DFT results

r2SCAN+rVV10 run on Co2IrBi (Pmmn) finished: cell volume per atom = 17.4 Å3/atom
r²SCAN run on EuHg3 (P6_3/mmc) finished: interband ε2 at 0.5 eV = 119, interband ε2 at 0.75 eV = 68, interband ε2 at 1 eV = 33, interband ε2 at 1.25 eV = 18, interband ε2 at 1.5 eV = 11, interband ε2 at 2 eV = 9.5